DFT results

According to r²SCAN+rVV10, non-crystalline B0.74Si0.26 (density 2.229 g/cm³) (remark: a learned potential made the glass) has an E-modulus of 193.471 GPa, a mean coordination number ⟨r⟩ of 5.240, an average bond distance of 1.918 Å, a formation energy of 0.288 eV per atom and a pressure of -5.732 GPa.